First-principles data

Compound & Space group & Method & Remark & Result \\
\hline
potassium copper antimonide K$_2$CuSb & Cmcm & r2SCANh & - & total spin moment 0.00 μB per formula unit \\
TmIrTe & F-43m & r2SCAN+rVV10 & 4f moments left out & total spin moment 0.00 μB/formula unit \\
Ba-In-Al compound Ba$_8$In$_2$Al & Immm & r2SCAN & - & M$_{tot}$ 1.15 μB per formula unit \\
C$_9$H$_6$FeO$_8$ & P$\bar{1}$ & r2SCAN+rVV10 & - & net moment 0.00 μB/formula unit \\